{"compound": "PdSi/BeTe(001) Schottky junction", "method": "r2SCAN meta-GGA", "interface energy [J/m2]": 0.83}
{"compound": "Ta2Si", "space_group": "I4/mcm", "system": "Pb substituting for Ta, 1 in 16", "method": "DFT (PBEsol)", "energy of substitution [eV]": 3.60}